Computed values

## MnNi3Al2 (P-3m1)
r²SCAN results
average Mn Bader charge: 0.58 e
average Ni Bader charge: -1.40 e
average Al Bader charge: 1.81 e

## PbBiO(AsO4) (C2/m)
r²SCAN results
O 2p orbital occupancy per atom: 5.0
centroid of the occupied O 2p PDOS (E_VBM = 0): -2.58 eV